Calculated properties

Calculations on NiLuSi2 (Cmcm) with r2SCAN yield a root mean square Fermi speed of 0.68 ×10⁶ m/s, a coupling weighted logarithmic mean phonon energy of 19 meV, a coupling weighted root mean square phonon energy of 26 meV, a lambda times mean square phonon energy of 260 meV², a phonon energy below which half of lambda lies of 19 meV and a highest phonon energy of 56 meV.